compound & symmetry & case & functional & result \\
\hline
ScZrRuRh & P4mm & - & GGA-PBEsol & lowest optical phonon frequency at Γ (imaginary shown as negative) 123.6 cm⁻¹; phonon-limited in-plane resistivity ρ_ab at room temperature 10.37 μΩ·cm; 300 K lattice-scattering resistivity along c 15.70 μΩ·cm; dimensionless electron–phonon coupling λ_el-ph 0.145; mean free path l_e of conduction electrons at room temperature 24.21 nm \\
C6N4 & P2_1/c & external pressure of 1.5 GPa & HSE06+D3(BJ) & lowest optical phonon frequency at Γ (imaginary shown as negative) 47.12 cm⁻¹ \\